First-principles data

scandium oxybromide [No. 166] was studied in r²SCAN+D4, where its volume of the conventional unit cell (hexagonal axes) equals 321.5 Å³ and its number of atoms in the cell equals 18.